* As4 La2 Pt1 Rh3 in P-4m2: r²SCAN formation energy per atom -1.05 eV atom⁻¹
* K1 Se6 U2 in Immm: r2SCAN+rVV10 band center ε_4p − EF of occupied Se states -2.81 eV
* Cu3 Pt1 Ti2 in Fddd: r²SCAN plasma frequency 2.25 eV, RMS Fermi velocity 2.51 ×10⁵ m/s, interconnect figure of merit ρλ 30.0 ×10⁻¹⁶ Ω m², minimum unscreened plasma frequency 1.83 eV, highest plasma frequency ωp in any direction 2.45 eV, figure of merit ρλ along the optimal transport axis 27.3 ×10⁻¹⁶ Ω m²
* Al1 Cu1 Fe1 O4 in P21: r2SCAN+U and HSE06 single-crystal elastic constant C11 352 GPa, single-crystal elastic constant C12 161 GPa, single-crystal elastic constant C13 118 GPa, single-crystal elastic constant C22 211 GPa, single-crystal elastic constant C23 204 GPa, single-crystal elastic constant C33 306 GPa
* Ir1 Rh4 in I4/m: HSE calculated energy gap 0.00 eV
* Y5TaN6 in C2/m: r²SCAN imaginary dielectric function ε2 (interband only) at 0.5 eV 27, imaginary dielectric function ε2 (interband only) at 0.75 eV 9.0, imaginary dielectric function ε2 (interband only) at 1 eV 3.7, imaginary dielectric function ε2 (interband only) at 1.25 eV 2.0, imaginary dielectric function ε2 (interband only) at 1.5 eV 1.3, imaginary dielectric function ε2 (interband only) at 2 eV 0.81
* La1 Mn5 O15 Sr4 in C2/m: r2SCAN+U energy above the convex hull 13 meV atom⁻¹, crystal density 5.96 g/cm^3
* Al4 Mn1 Ru3 in I4/mmm: r²SCAN shear modulus 120 GPa, Young's modulus (Y) 296 GPa, Poisson coefficient 0.23, crystal density 7.19 g/cm^3, bulk modulus B 185 GPa, AU 0.19
* As1 La1 O1 Se2 in P4/nmm: r2SCAN+rVV10 shifted to the HSE06 gap photovoltaic efficiency limit of a 0.5 μm film from direct optical transitions 15.2 %
* ordered Cd0.25Hg0.25Zn0.5Se in Cm, uniaxially strained by -1% along [100]: HSE calculated direct band gap 1.309 eV, E_strain 0.478 meV atom⁻¹, uniaxial stress (tension positive) -0.584 GPa
* Re1 S1 Te1 in P-6m2: r2SCAN+rVV10 lowest Γ-point phonon frequency excluding acoustic modes (imaginary reported as negative) 23.74 cm-1
* Mg2 Ru1 Sn1 in P63/mmc: r²SCAN reflectance at 450 nm 35 %, reflectance at 550 nm 46 %, reflectance at 633 nm 50 %, reflectance at 650 nm 51 %
* Li4 Pa3 Se8 in R-3m: r2SCAN+rVV10 shortest Li–Se distance 2.48 Å, dNN(Li–Li) 2.69 Å, shortest Pa–Se distance 2.86 Å
* ordered Sn0.5Si0.5C in R3m, in the GeSiC2 lattice: rev-vdW-DF2 average DOS within approximately ±0.2 eV of the Fermi level 0.122 states/eV per atom
* YPd9Zn2 in P4/mmm: r²SCAN resistivity–mean free path product along the worst axis 16.5 ×10⁻¹⁶ Ω m²
* Ce3 K3 S8 U1 in R-3m: r2SCAN+rVV10 principal EFG component Vzz at the K site -1.36 ×10²¹ V/m², η of the EFG at K 0.03, K quadrupolar coupling magnitude 1.99 MHz, max. NQR freq. (K) 0.994 MHz